Ti3ON3 (space group I-43m, cubic) by PBEsol+DMFT at 600 K → percentage of magnetic-ion-derived states at the poorer edge of the DMFT gap Eg, reported as 0 if Eg is zero or set by a wide band 0.00 %
V3Mg2S5 (space group P-3m1, trigonal) by PBEsol+DMFT at 600 K → percentage of magnetic-ion-derived states at the poorer edge of the DMFT gap Eg, reported as 0 if Eg is zero or set by a wide band 87 %
AcNi2Ge (space group R-3m) by r2SCAN+DMFT at 600 K with a fixed double counting → percentage of magnetic-ion-derived states at the poorer edge of the DMFT gap Eg, reported as 0 if Eg is zero or set by a wide band 0.00 %
Pd4S (space group P-421c) by PBEsol+DMFT at 600 K with a fixed double counting → percentage of magnetic-ion-derived states at the poorer edge of the DMFT gap Eg, reported as 0 if Eg is zero or set by a wide band 0.00 %
Ni2Ti4As3 (space group Amm2, orthorhombic) by PBEsol+DMFT at 600 K with a fixed double counting → percentage of magnetic-ion-derived states at the poorer edge of the DMFT gap Eg, reported as 0 if Eg is zero or set by a wide band 0.00 %
MnFe6Co5 (space group Cmmm) by PBEsol+DMFT at 600 K with a fixed double counting → percentage of magnetic-ion-derived states at the poorer edge of the DMFT gap Eg, reported as 0 if Eg is zero or set by a wide band 0.00 %, average long-lived magnetic moment of the Mn atoms from DMFT 2.60 μB
ZrTa2C3 (space group P-3m1), double counting: fixed, bands: r2scan, kelvin: 600 by r2SCAN+DMFT at 600 K with a fixed double counting → percentage of magnetic-ion-derived states at the poorer edge of the DMFT gap Eg, reported as 0 if Eg is zero or set by a wide band 0.00 %
NaCu3Ni4O12 (space group Im-3), double counting: fixed, bands: r2scan, kelvin: 600 by r2SCAN+DMFT at 600 K with a fixed double counting → percentage of magnetic-ion-derived states at the poorer edge of the DMFT gap Eg, reported as 0 if Eg is zero or set by a wide band 0.00 %